{"formula": "Pb2HgI4", "sg": "R-3m", "xc": "r²SCAN+rVV10", "calculated bandgap [eV]": 2.20}
{"formula": "Ag2AuSiTe4", "sg": "I-42m", "xc": "r²SCAN+rVV10", "nearest-neighbour Si–Te distance [Å]": 2.54, "nearest-neighbour Au–Te distance [Å]": 2.72, "nearest-neighbour Ag–Te distance [Å]": 2.73}
{"formula": "La6CoGe2S14", "sg": "P3", "xc": "r²SCAN", "magnetic moment [μB per atom]": 0.13}
{"formula": "GaAl3P4", "sg": "P-43m", "case": "Cd on Ga's site", "xc": "the study of a defect (r²SCAN, against HSE06's band edges)", "defect formation energy for a midgap Fermi level, minimized over the allowed atomic chemical potentials [eV]": 0.53}
{"formula": "Ti3Pd3Pt2", "sg": "Pmmm", "xc": "r²SCAN", "magnetic moment [μB per atom]": 0.00}
{"formula": "cubic SrSnO3", "sg": "Pm-3m", "case": "-1.5% biaxial strain in the (111) plane", "xc": "rigid-ion Morse (force field)", "E_strained − E_unstrained [meV atom⁻¹]": 5.886, "average in-plane stress (tensile positive) [GPa]": -4.764}
{"formula": "MgZn11Al", "sg": "C2/m", "xc": "r²SCAN", "bulk modulus B [GPa]": 83}
{"formula": "Y4Se3S3", "sg": "Pmc21", "xc": "LAK", "calculated E_g (direct) [eV]": 1.332}
{"formula": "TaPt3Zn2", "sg": "P4/mmm", "xc": "r²SCAN", "calculated bandgap [eV]": 0.00}
{"formula": "Ba4TeSe2S", "sg": "Imma", "case": "(001) face, Ba2SeS-terminated, with Ba2TeSe beneath, from the bulk band edges", "xc": "HSE", "VBM depth below vacuum [eV]": 4.43}
{"formula": "Li2CrSi4O10", "sg": "P-1", "xc": "r²SCAN+U+rVV10", "maximum local moment m_max [μ_B]": 3.06, "saturation magnetization [T]": 0.00, "E(lowest non-FM order) − E(FM) [meV per magnetic atom]": -4}
{"formula": "glaserite-type K3Na(SeO4)2", "sg": "P-3m1", "xc": "r²SCAN+rVV10", "shear modulus [GPa]": 23, "Young's modulus E [GPa]": 58}